Computed values

With r2SCAN+U, we obtain for InVO3 in No. 186 (remark: the magnetic order is undecided) a largest atomic moment of 1.51 μB, a magnetisation of 0.39 T and a lead of parallel spins over the best other order of -1 meV per magnetic atom.
Calculations on NbTeF2 in No. 2 with r2SCAN+rVV10 yield a largest atomic moment of 0.62 μB and a magnetisation of 0.00 T.
Calculations on BeNiHfS4 in No. 156 with r2SCAN+rVV10 yield a largest atomic moment of 0.98 μB, a magnetisation of 0.00 T, a size of the spin polarisation at Fermi level of 0.00 % and a lead of parallel spins over the best other order of -28 meV per magnetic atom.
With r2SCAN+U, we obtain for Au11V6O26 in P-1 (remark: the magnetic order is undecided) a largest atomic moment of 0.37 μB, a magnetisation of 0.02 T, a size of the spin polarisation at Fermi level of 67 % and a lead of parallel spins over the best other order of -1 meV per magnetic atom.
With DFT (r2SCAN), we obtain for Au2ScRuO6 in No. 2 a largest atomic moment of 1.40 μB, a magnetisation of 0.00 T and a lead of parallel spins over the best other order of -58 meV per magnetic atom.
Calculations on ZrNi4Pd in No. 216 with DFT (r2SCAN) yield a largest atomic moment of 0.38 μB, a magnetisation of 0.19 T, a size of the spin polarisation at Fermi level of 59 % and a lead of parallel spins over the best other order of 5 meV per magnetic atom.
Calculations on KSr2GdSn12O16 in P3 with DFT (r2SCAN) (remark: the magnetic order is undecided) yield a largest atomic moment of 6.87 μB, a magnetisation of 0.14 T and a lead of parallel spins over the best other order of 0.0 meV per magnetic atom.
Calculations on NiCu in No. 187 with DFT (r2SCAN) (remark: the magnetic order is undecided) yield a largest atomic moment of 0.44 μB, a magnetisation of 0.00 T, a size of the spin polarisation at Fermi level of 0.00 % and a lead of parallel spins over the best other order of -4 meV per magnetic atom.